Simulation summary

PET-OMat-S (machine-learned potential) gives Ge5S2Se2Te (R3m) a unit cell volume (hexagonal axes) of 709.4 Å³ and a number of formula units Z of 3.
PBE gives lithium carbonate (Li2CO3) (P63/mmc) a unit cell volume (12 atoms) of 117.9 Å³.
r²SCAN predicts that calcium cyanamide (CaCN2) (Pnma) has a unit cell volume of 224.6 Å³, a number of atoms in the cell of 16 and a volume per atom of 14.04 Å³.
r2SCAN+U predicts that rhombohedral perovskite lanthanum manganite has a unit cell volume (hexagonal axes) of 362.4 Å³ and a number of formula units Z of 6.